Calculated properties

Formula  Symmetry  Functional  Unit cell volume (Z = 2) [Å³]
Sm30O44(O2)  C2/m  r²SCAN  2236